Simulation summary

| Formula | Space group | Method | Volume of the conventional unit cell (hexagonal axes) [Å³] | Number of atoms in the cell | Volume per atom [Å³] |
|---|---|---|---|---|---|
| ordered In₀.₂Al₀.₈P₀.₂As₀.₈ | R3m | SCAN | 699.0 | 30 | 23.30 |